InMgSr$_4$ in C2/c by r2SCAN -> mean Bader effective charge Q$_B$ of Sr 1.10 e, mean Bader effective charge Q$_B$ of Mg -1.71 e, mean Bader effective charge Q$_B$ of In -2.71 e
Ag$_7$F$_{12}$Sc in R$\bar{3}$ by r2SCAN -> mean Bader effective charge Q$_B$ of Ag 0.93 e, mean Bader effective charge Q$_B$ of Sc 2.24 e, mean Bader effective charge Q$_B$ of F -0.73 e
ZrPdPt4 in Cmcm by r2SCAN -> mean Bader effective charge Q$_B$ of Zr 1.94 e, mean Bader effective charge Q$_B$ of Pd -0.12 e, mean Bader effective charge Q$_B$ of Pt -0.46 e
AuBa$_2$RhSr$_6$ in Fm$\bar{3}$m by r2SCAN -> mean Bader effective charge Q$_B$ of Sr 0.89 e, mean Bader effective charge Q$_B$ of Rh -3.03 e, mean Bader effective charge Q$_B$ of Au -2.27 e
Na2GeO3 in Cmc21 by r2SCAN -> mean Bader effective charge Q$_B$ of Na 0.88 e, mean Bader effective charge Q$_B$ of Ge 2.41 e, mean Bader effective charge Q$_B$ of O -1.39 e
CaGa$_6$Mg$_6$ in Immm by r2SCAN -> mean Bader effective charge Q$_B$ of Ca 1.31 e, mean Bader effective charge Q$_B$ of Mg 1.37 e, mean Bader effective charge Q$_B$ of Ga -1.49 e
Ca2MnRhO6 in P21/m by r2SCAN+U -> mean Bader effective charge Q$_B$ of Ca 1.60 e, mean Bader effective charge Q$_B$ of Mn 1.98 e, mean Bader effective charge Q$_B$ of Rh 1.63 e, mean Bader effective charge Q$_B$ of O -1.13 e
InLa$_2$Sn$_8$ in P4/mmm by r2SCAN -> mean Bader effective charge Q$_B$ of La 1.31 e, mean Bader effective charge Q$_B$ of In 0.24 e, mean Bader effective charge Q$_B$ of Sn -0.36 e
Cu$_2$NbNi$_9$ in P4/mmm by r2SCAN -> mean Bader effective charge Q$_B$ of Nb 1.29 e, mean Bader effective charge Q$_B$ of Ni -0.15 e, mean Bader effective charge Q$_B$ of Cu 0.04 e
CaMg$_8$Zn$_4$ in I4/mmm by r2SCAN -> mean Bader effective charge Q$_B$ of Ca 1.28 e, mean Bader effective charge Q$_B$ of Mg 1.15 e, mean Bader effective charge Q$_B$ of Zn -2.48 e
Cu$_5$La in F$\bar{4}$3m by r2SCAN -> mean Bader effective charge Q$_B$ of La 1.35 e, mean Bader effective charge Q$_B$ of Cu -0.27 e
Cu14AuAl in Amm2 by r2SCAN -> mean Bader effective charge Q$_B$ of Cu -0.04 e, mean Bader effective charge Q$_B$ of Au -1.10 e, mean Bader effective charge Q$_B$ of Al 1.70 e